Simulation summary

formula, space group, system, functional, result
ordered Mg0.5Cd0.5Se, "Cm, No. 8", -, r2SCAN and r2SCAN+rVV10, highest LO frequency of the IR-active modes 320 1/cm
TiRhPdAg, Pmmm, on the lattice of ZrRhPdAg, optPBE-vdW, DOS near EF (about ±0.2 eV) 0.482 states/eV per atom; mean carrier speed at the Fermi energy 2.504 10⁵ m/s
La4Pd2Ru, "C2/m, No. 12", -, DFT-r2SCAN, abs(CQ) for Pd 100 MHz; highest pure quadrupole resonance frequency of palladium 27.0 MHz
Na5Li3Ti2S8, C2/c, -, DFT-r2SCAN, electron effective mass 2.70 m₀